According to SevenNet-l3i5 (machine-learned potential), Cr3TlTe3 [P63/m] has a volume of the conventional unit cell of 336.7 Å³, a number of formula units Z of 2 and a volume per atom of 24.05 Å³.
According to AM05, CO2 [P6222, No. 180] has a unit cell volume of 73.46 Å³ and a number of formula units Z of 3.
According to GFN1-xTB (tight binding), α-W has a cell volume V (2 atoms) of 34.16 Å³.
At the WC level, Pd2Si [P-62m, No. 189] shows a unit cell volume of 126.1 Å³ and a number of atoms in the cell of 9.
At the r2SCAN level, Al2Zn [P-3m1, No. 164] shows a volume of the unit cell of 92.82 Å³ and a number of atoms in the cell of 6.
According to HSE06, Lu2SiO5 [C2/c, No. 15] has a volume of the unit cell of 356.6 Å³ and a number of formula units Z of 4.
According to r2SCAN, AgYbGe [P-62m, No. 189] has a unit cell volume (Z = 3) of 185.5 Å³.
According to BEEF-vdW, CaCd2ZnTe4 [R3m] has a unit cell volume (hexagonal axes, Z = 3) of 896.5 Å³.
At the r2SCAN+SOC level, Zr4Pd5In [P4/mmm] shows a unit cell volume of 185.1 Å³ and a number of atoms in the cell of 10.
At the PBE+U level, ZrSiO4 [Cmmm, No. 65] shows a conventional cell volume of 126.5 Å³, a number of atoms in the cell of 12 and a volume per atom of 10.54 Å³.
According to SevenNet-0 (machine-learned potential), LiSnBi [R-3m] has a volume of the conventional unit cell (hexagonal axes, Z = 6) of 513.8 Å³.
At the PBE level, TiSiO4 [Cmmm, No. 65] shows a cell volume V of 112.2 Å³, a number of atoms in the cell of 12 and a volume per atom of 9.349 Å³.
At the MACE-MPA-0 (machine-learned potential) level, Sr2Ag4Ga2SnSi [C2] shows a conventional cell volume (20 atoms) of 460.7 Å³.
At the r2SCAN+U level, CrFeY2O6 [P21/c, No. 14] shows a volume of the unit cell (20 atoms) of 222.6 Å³ and a volume per atom of 11.13 Å³.
At the PBEsol level, alpha-WO3 [P4/nmm, No. 129] shows a volume of the unit cell (8 atoms) of 111.5 Å³ and a volume per atom of 13.94 Å³.
At the LDA level, Sb2Se2Te [R-3m] shows a unit cell volume (hexagonal axes) of 406.9 Å³ and a number of atoms in the cell of 15.
At the r2SCAN level, Ru2IrO5 [P4/m] shows a volume of the unit cell of 431.0 Å³, a number of atoms in the cell of 32 and a volume per atom of 13.47 Å³.
At the PBEsol level, α-BeSO4 shows a unit cell volume (Z = 2) of 142.1 Å³.
At the PBEsol level, ordered AlP0.6Sb0.4 [Cm, No. 8] shows a conventional cell volume (20 atoms) of 472.4 Å³.
At the r2SCAN level, HfOS [P213, No. 198] shows a unit-cell volume (Z = 4) of 183.4 Å³ and a volume per atom of 15.28 Å³.
At the MACE-MPA-0 (machine-learned potential) level, ordered TiSi0.5Ge1.5 [C222, No. 21] shows a unit cell volume of 373.5 Å³ and a number of atoms in the cell of 24.
According to r2SCAN, LuKO2 [P63/mmc, No. 194] has a unit cell volume (Z = 2) of 121.6 Å³ and a volume per atom of 15.19 Å³.
At the r2SCAN+rVV10 level, Al2MgTe4 [I-4, No. 82] shows a unit-cell volume of 450.9 Å³, a number of formula units Z of 2 and a volume per atom of 32.21 Å³.
According to PBEsol, V2Re2RuSi [Cmmm] has a conventional cell volume (12 atoms) of 158.0 Å³.
According to LDA, SnPt5Sb [P4/mmm, No. 123] has a unit-cell volume (7 atoms) of 119.8 Å³.
At the r2SCAN+rVV10 level, CdSe2O5 [P21/c, No. 14] shows a volume of the conventional unit cell (Z = 4) of 481.3 Å³.
At the PBEsol level, SC16 GaAs shows a conventional cell volume of 337.0 Å³, a number of formula units Z of 8 and a volume per atom of 21.06 Å³.
At the r2SCAN level, Ag7Mn [Fm-3m, No. 225] shows a unit-cell volume of 549.4 Å³, a number of formula units Z of 4 and a volume per atom of 17.17 Å³.
According to PBE+U, NiGdGe [Pnma, No. 62] has a volume of the conventional unit cell of 220.2 Å³ and a number of atoms in the cell of 12.
At the r2SCAN level, IrSc3C4 [C2/m, No. 12] shows a unit-cell volume (32 atoms) of 371.5 Å³.
At the PBEsol level, SrPb3V2O8 [Amm2] shows a unit cell volume of 369.5 Å³ and a number of atoms in the cell of 28.
At the PBEsol level, Fe6LiGe4 [R-3m, No. 166] shows a unit cell volume (hexagonal axes, Z = 3) of 403.6 Å³.